Within r²SCAN+U, trigonal VCa2O3 (P-3m1) is found to have a cell volume V (6 atoms) of 73.74 Å³ and a volume per atom of 12.29 Å³.

Within MACE-MPA-0 (machine-learned potential), orthorhombic In2NP (Pmm2) is found to have a unit-cell volume (12 atoms) of 249.0 Å³.

Hf3TiIr2Al16 (I4mm) was studied in HSE06 hybrid DFT, where its conventional cell volume equals 732.8 Å³ and its number of atoms in the cell equals 44.

Heusler InPt2Lu was studied in DFT (PBEsol), where its volume of the unit cell (Z = 4) equals 291.7 Å³.

Within PET-OMat-S (machine-learned potential), TiV3Cr8 (P-4m2) is found to have a unit cell volume of 153.1 Å³ and a number of formula units Z of 1.

Ta5B2P (I4/mcm) was studied in DFT (PBE), where its conventional cell volume equals 441.6 Å³ and its number of formula units Z equals 4.

Within r2SCAN meta-GGA, Hf2Ga2N (P1) is found to have a volume of the unit cell of 1136 Å³ and a number of atoms in the cell of 75.

Within SevenNet-l3i5 (machine-learned potential), cubic NiTiSi (F-43m) is found to have a volume of the unit cell (12 atoms) of 171.7 Å³ and a volume per atom of 14.31 Å³.

cubic Laves phase Co2Nb was studied in r2SCAN meta-GGA, where its unit cell volume equals 311.5 Å³ and its number of formula units Z equals 8.

Li2PbGa (P4/mmm) was studied in SCAN, where its unit cell volume (4 atoms) equals 74.00 Å³.

Ag2Na2Cl3Br (Pmm2) was studied in MACE-MPA-0 (machine-learned potential), where its unit cell volume equals 190.2 Å³ and its number of atoms in the cell equals 8.

orthorhombic ScSbSeTe2 (Imm2) was studied in DFT (PBEsol), where its unit cell volume (Z = 4) equals 538.1 Å³.

Within r2SCAN meta-GGA, tetragonal CuPdTi4 (P4/mmm) is found to have a unit cell volume (Z = 1) of 93.86 Å³.

trigonal SnGaSb (P-3m1) was studied in MS1, where its conventional cell volume equals 187.8 Å³ and its number of formula units Z equals 2.

Within r2SCAN meta-GGA, trigonal AlGa5N4Sb2 (P3m1) is found to have a unit cell volume (12 atoms) of 200.1 Å³.

Within DFT (PBEsol), Ag8Sn (I4/mmm) is found to have a volume of the conventional unit cell (18 atoms) of 311.0 Å³.